| formula | symmetry | case | method | result |
|---|---|---|---|---|
| VCrIr₆ | P6̄m2 | Pd dopant on an Ir site (site 2 of 2), 1 in every 18 substituted | TASK | density of states within about 0.4 eV of the Fermi energy 0.654 states/eV per atom |
| MgHfN₂ | I4₁/amd | Al dopant on a Mg site, in the growth limit that most favours this defect | r2SCAN with HSE06 band edges | formation energy at the VBM for charge state +1 -0.91 eV; formation energy at the VBM for charge state 0 0.87 eV |